## cubic BaO(100)/cubic Ge(100) interface, lattice match 3
r2SCAN+rVV10 with HSE06 band edges results
barrier height for holes going from BaO to Ge: -1.90 eV
barrier height for electrons going from Ge to BaO: 0.653 eV

## AgF$_6$K$_2$Rb in #14
r2SCAN meta-GGA results
saturation magnetisation μ_0M_s: 0.13 T

## As$_3$Ga$_7$P$_4$ in #160
r2SCAN meta-GGA results
formation energy: -0.5 eV atom⁻¹

## Ce$_2$O$_2$Se (cerium oxyselenide) in #164
DFT (PBEsol) results
lowest optical-branch frequency at the BZ center (negative for an imaginary mode): 108.3 1/cm